Computed values

Compound; Symmetry; Method; Result
Cr3Ta8O24; Pmm2; r2SCAN+U; "number of electrons in occupied 3d states per Cr atom 4.1; DOS-weighted average of E − EF over occupied Cr 3d states -4.28 eV; number of electrons in occupied 5d states per Ta atom 2.3; DOS-weighted average of E − EF over occupied Ta 5d states -6.96 eV; number of electrons in occupied 2p states per O atom 4.9; DOS-weighted average of E − EF over occupied O 2p states -5.82 eV"
Hg2Cs2GeBr4; I4/mmm, tetragonal; r2SCAN+rVV10; "number of electrons in occupied 5p states per Cs atom 6.0; centroid of the occupied Cs 5p PDOS (E_VBM = 0) -8.35 eV; number of electrons in occupied 5d states per Hg atom 10; centroid of the occupied Hg 5d PDOS (E_VBM = 0) -6.41 eV; number of electrons in occupied 4s states per Ge atom 1.9; centroid of the occupied Ge 4s PDOS (E_VBM = 0) -7.31 eV"
Zn4CsSbO7; P63mc, hexagonal; DFT (r2SCAN); "number of electrons in occupied 5p states per Sb atom 1.1; centroid of the occupied Sb 5p PDOS (E_VBM = 0) -4.79 eV; number of electrons in occupied 2p states per O atom 5.3; centroid of the occupied O 2p PDOS (E_VBM = 0) -2.48 eV"
VK2Se3; P-1, triclinic; r2SCAN+rVV10; "number of electrons in occupied 3p states per K atom 6.0; centroid of the occupied K 3p PDOS (E_VBM = 0) -13.87 eV; number of electrons in occupied 3d states per V atom 3.8; centroid of the occupied V 3d PDOS (E_VBM = 0) -2.20 eV; number of electrons in occupied 4p states per Se atom 4.8; centroid of the occupied Se 4p PDOS (E_VBM = 0) -2.38 eV"
USrRb2Se4; P2/m, monoclinic; r2SCAN+rVV10; "number of electrons in occupied 4p states per Rb atom 6.0; centroid of the occupied Rb 4p PDOS (E_VBM = 0) -11.35 eV; number of electrons in occupied 6d states per U atom 2.3; number of electrons in occupied 5f states per U atom 2.9; centroid of the occupied U 5f PDOS (E_VBM = 0) -0.88 eV; number of electrons in occupied 4p states per Se atom 4.9"
TaZr2; C2/m, monoclinic; DFT (r2SCAN); "number of electrons in occupied 4d states per Zr atom 3.1; DOS-weighted average of E − EF over occupied Zr 4d states -1.51 eV; number of electrons in occupied 5d states per Ta atom 4.0; DOS-weighted average of E − EF over occupied Ta 5d states -1.66 eV"
GaV4C2As; P-6m2, hexagonal; DFT (r2SCAN); "number of electrons in occupied 2p states per C atom 3.3; DOS-weighted average of E − EF over occupied C 2p states -4.65 eV; number of electrons in occupied 4s states per As atom 1.6; DOS-weighted average of E − EF over occupied As 4s states -12.20 eV; number of electrons in occupied 4p states per As atom 3.6; DOS-weighted average of E − EF over occupied As 4p states -4.57 eV"
Rb2HgHCl5; Cmc21; r2SCAN+rVV10; "number of electrons in occupied 3p states per Cl atom 5.6; centroid of the occupied Cl 3p PDOS (E_VBM = 0) -1.33 eV"
WLi4O5; P-1, triclinic; DFT (r2SCAN); "number of electrons in occupied 5d states per W atom 3.1; centroid of the occupied W 5d PDOS (E_VBM = 0) -4.15 eV; number of electrons in occupied 2p states per O atom 5.1; centroid of the occupied O 2p PDOS (E_VBM = 0) -2.02 eV"
BiAu4Sb; F-43m, cubic; DFT (r2SCAN); "number of electrons in occupied 5s states per Sb atom 2.0; DOS-weighted average of E − EF over occupied Sb 5s states -8.86 eV; number of electrons in occupied 5p states per Sb atom 3.2; DOS-weighted average of E − EF over occupied Sb 5p states -3.27 eV"
In2Ag4MgLa; R-3m, rhombohedral; DFT (r2SCAN); "number of electrons in occupied 5s states per In atom 1.4; DOS-weighted average of E − EF over occupied In 5s states -5.78 eV; number of electrons in occupied 5p states per In atom 2.8; DOS-weighted average of E − EF over occupied In 5p states -2.42 eV"
Zn4FeSc; F-43m, cubic; DFT (r2SCAN); "number of electrons in occupied 3d states per Sc atom 2.3; DOS-weighted average of E − EF over occupied Sc 3d states -1.88 eV; number of electrons in occupied 3d states per Fe atom 6.8; DOS-weighted average of E − EF over occupied Fe 3d states -2.41 eV; number of electrons in occupied 3d states per Zn atom 10; DOS-weighted average of E − EF over occupied Zn 3d states -7.80 eV"
Fe2SbSe3; Pm, monoclinic; DFT (r2SCAN); "number of electrons in occupied 4p states per Se atom 4.6; DOS-weighted average of E − EF over occupied Se 4p states -3.55 eV"
Pd6SnBi2; I4mm; DFT (r2SCAN); "number of electrons in occupied 4d states per Pd atom 9.4; DOS-weighted average of E − EF over occupied Pd 4d states -2.91 eV; number of electrons in occupied 5s states per Sn atom 1.4; DOS-weighted average of E − EF over occupied Sn 5s states -7.84 eV; number of electrons in occupied 5p states per Sn atom 2.5; DOS-weighted average of E − EF over occupied Sn 5p states -4.21 eV"
RhUGe2; Immm, orthorhombic; DFT (r2SCAN); "number of electrons in occupied 4s states per Ge atom 1.3; DOS-weighted average of E − EF over occupied Ge 4s states -8.87 eV; number of electrons in occupied 4p states per Ge atom 2.6; DOS-weighted average of E − EF over occupied Ge 4p states -3.19 eV"
AlZrGe; Cmcm, orthorhombic; DFT (r2SCAN); "number of electrons in occupied 4p states per Ge atom 2.7; DOS-weighted average of E − EF over occupied Ge 4p states -3.17 eV"
Ta4Nb4Mo3; C2/m; DFT (r2SCAN); "number of electrons in occupied 5d states per Ta atom 3.9; DOS-weighted average of E − EF over occupied Ta 5d states -1.85 eV; number of electrons in occupied 4d states per Nb atom 4.3; DOS-weighted average of E − EF over occupied Nb 4d states -1.89 eV; number of electrons in occupied 4d states per Mo atom 5.3; DOS-weighted average of E − EF over occupied Mo 4d states -2.00 eV"
RhCaTeO6; P312, trigonal; DFT (r2SCAN); "number of electrons in occupied 2p states per O atom 5.0; centroid of the occupied O 2p PDOS (E_VBM = 0) -3.58 eV"
IrRhLaP2; P4/nmm, tetragonal; DFT (r2SCAN); "number of electrons in occupied 5d states per Ir atom 7.9; DOS-weighted average of E − EF over occupied Ir 5d states -3.73 eV; number of electrons in occupied 3p states per P atom 3.5; DOS-weighted average of E − EF over occupied P 3p states -4.71 eV"
Sr7Al13; P-3m1; DFT (r2SCAN); "number of electrons in occupied 3p states per Al atom 2.5; DOS-weighted average of E − EF over occupied Al 3p states -2.45 eV"
TlGaOSe; Pca21; r2SCAN+rVV10; "number of electrons in occupied 4p states per Ga atom 0.9; centroid of the occupied Ga 4p PDOS (E_VBM = 0) -4.88 eV; number of electrons in occupied 2p states per O atom 4.9; centroid of the occupied O 2p PDOS (E_VBM = 0) -5.12 eV; number of electrons in occupied 4p states per Se atom 4.5; centroid of the occupied Se 4p PDOS (E_VBM = 0) -2.15 eV"
Tl3LaSc2Te6; C2/m; r2SCAN+rVV10; "number of electrons in occupied 6s states per Tl atom 1.9; centroid of the occupied Tl 6s PDOS (E_VBM = 0) -5.55 eV; number of electrons in occupied 6p states per Tl atom 1.1; number of electrons in occupied 5d states per La atom 1.9; number of electrons in occupied 4f states per La atom 0.2; centroid of the occupied La 4f PDOS (E_VBM = 0) -1.99 eV"
Pd3RhV2; Pmm2, orthorhombic; DFT (r2SCAN); "number of electrons in occupied 3d states per V atom 3.7; DOS-weighted average of E − EF over occupied V 3d states -1.85 eV; number of electrons in occupied 4d states per Rh atom 8.3; DOS-weighted average of E − EF over occupied Rh 4d states -2.72 eV; number of electrons in occupied 4d states per Pd atom 9.2; DOS-weighted average of E − EF over occupied Pd 4d states -3.38 eV"
Cs6PaO6; R-3; r2SCAN+rVV10; "number of electrons in occupied 5p states per Cs atom 5.9; DOS-weighted average of E − EF over occupied Cs 5p states -8.09 eV; number of electrons in occupied 6d states per Pa atom 1.8; DOS-weighted average of E − EF over occupied Pa 6d states -2.10 eV; number of electrons in occupied 5f states per Pa atom 1.6; DOS-weighted average of E − EF over occupied Pa 5f states -1.13 eV"
Ti10NiSb5; I422; DFT (r2SCAN); "number of electrons in occupied 3d states per Ti atom 3.0; DOS-weighted average of E − EF over occupied Ti 3d states -1.45 eV; number of electrons in occupied 3d states per Ni atom 8.8; DOS-weighted average of E − EF over occupied Ni 3d states -2.08 eV; number of electrons in occupied 5s states per Sb atom 1.5; DOS-weighted average of E − EF over occupied Sb 5s states -10.52 eV"
Sn7Ni2La3; Cmmm, orthorhombic; DFT (r2SCAN); "number of electrons in occupied 5s states per Sn atom 1.4; DOS-weighted average of E − EF over occupied Sn 5s states -7.44 eV; number of electrons in occupied 5p states per Sn atom 2.6; DOS-weighted average of E − EF over occupied Sn 5p states -2.79 eV"
Co6ZrSi4; P-6m2, hexagonal; DFT (r2SCAN); "number of electrons in occupied 4d states per Zr atom 3.1; DOS-weighted average of E − EF over occupied Zr 4d states -2.89 eV; number of electrons in occupied 3d states per Co atom 8.0; DOS-weighted average of E − EF over occupied Co 3d states -2.09 eV; number of electrons in occupied 3p states per Si atom 3.0; DOS-weighted average of E − EF over occupied Si 3p states -4.45 eV"
Ga2AgSc3; P4/mmm, tetragonal; DFT (r2SCAN); "number of electrons in occupied 3d states per Sc atom 1.9; DOS-weighted average of E − EF over occupied Sc 3d states -1.91 eV; number of electrons in occupied 4d states per Ag atom 9.7; DOS-weighted average of E − EF over occupied Ag 4d states -5.32 eV; number of electrons in occupied 4s states per Ga atom 1.2; DOS-weighted average of E − EF over occupied Ga 4s states -6.72 eV"
MoW6Nb; P4/mmm, tetragonal; DFT (r2SCAN); "number of electrons in occupied 4d states per Nb atom 4.3; DOS-weighted average of E − EF over occupied Nb 4d states -2.77 eV; number of electrons in occupied 5d states per W atom 4.9; DOS-weighted average of E − EF over occupied W 5d states -2.91 eV; number of electrons in occupied 4d states per Mo atom 5.2; DOS-weighted average of E − EF over occupied Mo 4d states -3.01 eV"
InAu3Mg; P21/m, monoclinic; DFT (r2SCAN); "number of electrons in occupied 5d states per Au atom 9.7; DOS-weighted average of E − EF over occupied Au 5d states -4.77 eV; number of electrons in occupied 5s states per In atom 1.3; DOS-weighted average of E − EF over occupied In 5s states -5.87 eV; number of electrons in occupied 5p states per In atom 2.4; DOS-weighted average of E − EF over occupied In 5p states -3.47 eV"
In5CuTe8; C2, monoclinic; r2SCAN+rVV10; "number of electrons in occupied 3d states per Cu atom 9.8; centroid of the occupied Cu 3d PDOS (E_VBM = 0) -1.89 eV; number of electrons in occupied 5s states per In atom 1.1; centroid of the occupied In 5s PDOS (E_VBM = 0) -6.30 eV; number of electrons in occupied 5p states per In atom 1.7; number of electrons in occupied 5s states per Te atom 1.7"
PbZrO3 (PZO); R-3c, rhombohedral; DFT (r2SCAN); "number of electrons in occupied 2p states per O atom 4.9; centroid of the occupied O 2p PDOS (E_VBM = 0) -2.30 eV"